Computed values

At the r2SCAN+rVV10 level, EuHg7GaP15 [Cm] shows a unit-cell volume (Z = 2) of 1029 Å³.

At the DFT-r2SCAN level, FrCsPtH2 [P4/nmm] shows a unit-cell volume of 271.0 Å³ and a number of formula units Z of 2.

At the DFT-r2SCAN level, Cd6TeSSe4 [Cm] shows a cell volume V (24 atoms) of 703.4 Å³ and a volume per atom of 29.31 Å³.

According to PET-OMAD-S (machine-learned potential), GaGe3C3N [Pm] has a cell volume of 94.19 Å³ and a number of formula units Z of 1.

At the MACE-MPA-0 (machine-learned potential) level, Sc2LaAlO6 [R3] shows a unit cell volume (hexagonal axes, 30 atoms) of 367.3 Å³.

At the DFT-r2SCAN level, Y2HfN [Immm] shows a unit cell volume of 176.8 Å³, a number of formula units Z of 2 and a volume per atom of 22.11 Å³.

According to DFT-HSE06, HfNb4 [C2/m] has a cell volume V (10 atoms) of 187.0 Å³ and a volume per atom of 18.70 Å³.

At the DFT-PBEsol level, Ni9Al6Si10 [Imm2] shows a volume of the unit cell of 653.5 Å³ and a number of formula units Z of 2.